First-principles data

- chalcopyrite CdSnP₂: PET-OMat-S (machine-learned potential) unit-cell volume (16 atoms) 419.4 Å³
- Ba₃GeO₅ [P4/ncc, #130]: HSE06 unit-cell volume 636.5 Å³, number of atoms in the cell 36
- ZrTiO₄ [I4₁md, #109]: rigid-ion Morse (force field) unit-cell volume 280.8 Å³, number of atoms in the cell 24
- CaAl2Te4 [Cccm]: LDA unit-cell volume (28 atoms) 840.5 Å³
- Y₂Te₅ [Cmcm, #63]: HSE06 unit-cell volume 842.0 Å³, number of formula units Z 4, volume per atom 30.07 Å³
- Ba₂Rh₃Ir₂B₄ [Fmmm, #69]: r2SCAN unit-cell volume 666.6 Å³, number of atoms in the cell 44, volume per atom 15.15 Å³
- Cu₂ZnSnSeSTe₂ [Cm, #8]: PBEsol unit-cell volume (16 atoms) 390.1 Å³
- NbF₅ [P4/n, #85]: optB88-vdW unit-cell volume (12 atoms) 162.4 Å³